Simulation summary

| Compound | Symmetry | Theory | Result |
|---|---|---|---|
| InAl$_3$P$_2$As$_2$ | Pmm2, orthorhombic | GFN1-xTB (tight binding) | cell volume 181.3 Å³; number of formula units Z 1 |
| SiAs (silicon arsenide) | I4mm, tetragonal | r²SCAN+rVV10 | conventional cell volume (Z = 2) 73.31 Å³ |
| AgTlSiSe$_4$ | I-4, tetragonal | PET-MAD-S 1.6 (machine-learned potential) | volume of the conventional unit cell (Z = 2) 369.0 Å³; volume per atom 26.35 Å³ |
| Sr$_3$GeBr$_2$ | Immm, orthorhombic | r²SCAN | volume of the unit cell 409.4 Å³; number of atoms in the cell 12 |
| K$_2$NiF$_6$ (potassium hexafluoronickelate(IV)) | Fm-3m, cubic | HSE | unit cell volume (Z = 4) 553.3 Å³; volume per atom 15.37 Å³ |
| Zr$_4$AsSe$_5$ | C2/m, monoclinic | r²SCAN | volume of the conventional unit cell 476.0 Å³; number of formula units Z 2 |
| hexagonal Sb2Te | P-3m1 | PBE+D3(BJ) | unit cell volume (9 atoms) 276.4 Å³ |
| Ga$_2$AlSb$_3$ | Imm2, orthorhombic | r²SCAN | volume of the conventional unit cell 349.1 Å³; number of formula units Z 2 |
| CaPbF4 | R-3m | GGA-PBE | unit cell volume (hexagonal axes) 287.2 Å³; number of atoms in the cell 18; volume per atom 15.95 Å³ |
| MgScAu2 | P4/mmm | SOGGA | cell volume (Z = 1) 72.11 Å³; volume per atom 18.03 Å³ |
| NbWSe$_3$Te | P3m1, trigonal | HSE06+D3(BJ) | unit cell volume (Z = 1) 123.9 Å³ |
| Cs2H4AsPO8 | Pm | MACE-MPA-0 (machine-learned potential) | unit cell volume 256.0 Å³; number of formula units Z 1; volume per atom 16.00 Å³ |
| KBePO4 | Pna21 | r²SCAN | conventional cell volume 349.7 Å³; number of formula units Z 4; volume per atom 12.49 Å³ |
| Ca$_2$N (dicalcium nitride) | R-3m, rhombohedral | LDA | conventional cell volume (hexagonal axes, 9 atoms) 199.7 Å³ |
| HfInBiSe | Cm, monoclinic | r²SCAN+rVV10 | cell volume V (64 atoms) 1607 Å³ |
| CsLiPdH$_2$ | I4mm, tetragonal | GGA-PBEsol | cell volume V (Z = 2) 188.1 Å³ |